- YNiGe [Pnma]: r2SCAN meta-GGA compression modulus 112 GPa
- magnesium zirconium oxide (Mg2ZrO4) [No. 74]: GGA-PBEsol elastic Debye temperature θD 599.0 K